DFT results

Ta2O3(SO3)2 in P2_1/c, No. 14 / r²SCAN / K/μ: 1.88 / longitudinal sound velocity: 4.90 km/s / shear wave velocity: 2.73 km/s / vm: 3.04 km/s / Debye characteristic temperature: 376 K / amorphous limit of the lattice thermal conductivity: 0.99 W/m·K